First-principles data

vdW-DF-cx predicts that PPb (space group #164) has a unit cell volume (4 atoms) of 96.41 Å³ and a volume per atom of 24.10 Å³.
r2SCANh predicts that As4BaMg2Sr2 (space group #12) has a unit cell volume (18 atoms) of 497.8 Å³ and a volume per atom of 27.66 Å³.
DFT (PBEsol) gives Sn4S5 (space group I4/m) a cell volume of 429.2 Å³ and a number of atoms in the cell of 18.
SevenNet-0 (machine-learned potential) predicts that LiLaS2 (space group P-3m1) has a unit cell volume (Z = 1) of 96.02 Å³.